Calculated properties

Task: estimate the r2SCAN+rVV10 result for FeCl3 (P-62c).
Answer: theoretical density 3.08 g/cm^3 and cohesion energy 3.33 eV/atom
In the lab, FeCl3 (R-3) shows a cohesive energy of 1180.8 kJ/mol (standard enthalpy of atomisation at 298 K). In the lab, FeCl3 (hexagonal, R-3) shows a density of 2.9 g/cm³ (298 K).

Q: What does PBE give for MoPt2-type Pt₂V?
A: The theoretical density is 16.60 g/cm^3, the energy relative to competing phases is -59 meV per atom, the cohesion energy is 6.04 eV/atom and the N(EF) is 0.72 per eV per atom.

Q: What does r2SCAN give for rhombohedral LAO (R3̄c) (ISPIN = 1)?
A: The theoretical density is 6.51 g/cm^3 and the cohesion energy is 6.83 eV/atom.
Experiment gives LaAlO3 (perovskite, R-3c) a density of 6.532 g/cm³ (from unit-cell volume).

Task: estimate the PBE result for Rh₂Te (Fm3̄m).
Answer: theoretical density 9.97 g/cm^3, energy relative to competing phases 55 meV per atom, cohesion energy 4.78 eV/atom and N(EF) 0.87 per eV per atom

Q: What does PBE give for cobalt sulfarsenide (CoAsS) (Pmn2₁)?
A: The theoretical density is 6.16 g/cm^3, the energy relative to competing phases is -83 meV per atom, the cohesion energy is 4.14 eV/atom and the N(EF) is 0.08 per eV per atom.
In experiments on CoAsS (cobaltite, Pca21), the density is 6.5 g/cm³.

Q: What does r2SCAN+rVV10 give for 2H-tungsten sulfoselenide (P6₃mc)?
A: The theoretical density is 8.33 g/cm^3, the energy relative to competing phases is 15 meV per atom and the cohesion energy is 5.48 eV/atom.

Task: estimate the PBEsol result for Ca2NiRhH6 (Fm-3m).
Answer: theoretical density 4.60 g/cm^3 and N(EF) 0.16 per eV per atom

Task: estimate the r2SCAN result for O₁₈Tl₃TmU₅ (P1̄).
Answer: theoretical density 8.21 g/cm^3 and energy relative to competing phases 55 meV per atom

Task: estimate the r2SCAN result for FeNiP (I4̄m2).
Answer: theoretical density 6.66 g/cm^3, energy relative to competing phases 46 meV per atom, cohesion energy 4.62 eV/atom and N(EF) 0.45 per eV per atom

Q: What does r2SCAN give for B₅ScW₄ (Cmcm)?
A: The theoretical density is 13.06 g/cm^3, the cohesion energy is 7.16 eV/atom and the N(EF) is 0.35 per eV per atom.

Q: What does r2SCAN+rVV10 give for PbW2O2Cl6 (Immm)?
A: The theoretical density is 5.98 g/cm^3, the energy relative to competing phases is 12 meV per atom, the cohesion energy is 4.54 eV/atom and the N(EF) is 0.20 per eV per atom.

Task: estimate the r2SCAN result for Cu₃S₃Sc (R3̄).
Answer: theoretical density 4.85 g/cm^3, energy relative to competing phases 10 meV per atom and cohesion energy 4.45 eV/atom

Task: estimate the r2SCAN+U+rVV10 result for Cl₉Cs₃W₂ (R3m).
Answer: theoretical density 4.46 g/cm^3 and energy relative to competing phases -15 meV per atom

Task: estimate the r2SCAN result for Sc2Ir5GaB2 (P4/mbm).
Answer: theoretical density 14.24 g/cm^3, energy relative to competing phases -88 meV per atom, cohesion energy 6.80 eV/atom and N(EF) 0.11 per eV per atom

Q: What does r2SCAN give for BNb₃Ni₃Si₂ (P6̄2m)?
A: The theoretical density is 7.58 g/cm^3, the energy relative to competing phases is 184 meV per atom, the cohesion energy is 5.96 eV/atom and the N(EF) is 0.92 per eV per atom.

Task: estimate the r2SCAN+rVV10 result for Rb2AgRhBr6 (P-3m1).
Answer: theoretical density 4.67 g/cm^3, energy relative to competing phases 19 meV per atom and cohesion energy 3.07 eV/atom